First-principles data

Within r2SCAN meta-GGA, NaH<sub>3</sub>Se<sub>2</sub>O<sub>6</sub> (sodium trihydrogen selenite) (space group P2<sub>1</sub>/c) is found to have an average volume of sodium atoms by Bader partitioning of 8.6 Å^3, an average volume of hydrogen atoms by Bader partitioning of 1.3 Å^3, an average volume of selenium atoms by Bader partitioning of 15.6 Å^3 and an average volume of oxygen atoms by Bader partitioning of 16.6 Å^3.
Within r²SCAN+rVV10 with HSE06 band edges, ML arsenene in contact with Td-MoTe<sub>2</sub> (remark: this method failed a lab check: a barrier's change between two contacts, against spectra) is found to have an electron Schottky barrier of 1.211 eV and a hole Schottky barrier of 0.894 eV.
Within r²SCAN+U, Y<sub>2</sub>FeCrO<sub>6</sub> (space group P2<sub>1</sub>/c) is found to have an energy above the convex hull of 6 meV/atom and a ρ<sub>calc</sub> of 5.70 g/cc.
Within r²SCAN with HSE06 band edges, Ba vacancy in Ba3ZnPtO6 (space group R-3c) (remark: further charges may be stable) is found to have a (-/2-) charge transition level above the VBM of 0.88 eV and a (-/2-) charge transition level below the CBM of 3.44 eV.
Within r2SCAN meta-GGA, MgGe(BO<sub>3</sub>)<sub>2</sub> (space group R-3) (evaluated at temperature T = 300 K) is found to have a wavenumber below which vibrational modes carry 50% of the heat current of 129 1/cm and a wavenumber below which vibrational modes carry 90% of the heat current of 303 1/cm.
BeIn2SiN4 (space group I-42m) was studied in PET-OMAD-S (machine-learned potential), where its lowest zone-centre optic mode frequency (negative when imaginary) equals 152.7 1/cm, its lattice thermal conductivity at 300 K, averaged over x, y and z equals 26.41 W/(m·K), its 300 K lattice thermal conductivity (LTC) transverse to the c axis equals 26.00 W/(m·K), its lattice thermal conductivity parallel to c (300 K) equals 27.22 W/(m·K) and its average κ<sub>L</sub> at 300 K (isotopically pure) equals 26.55 W/(m·K).
Se2S (space group C2) was studied in HSE06 hybrid DFT, where its calculated E<sub>g</sub>^dir equals 2.25 eV.
Within r2SCAN meta-GGA, Ag<sub>2</sub>PdAlF<sub>6</sub> (space group P-1) is found to have a bulk modulus B<sub>0</sub> of 73 GPa.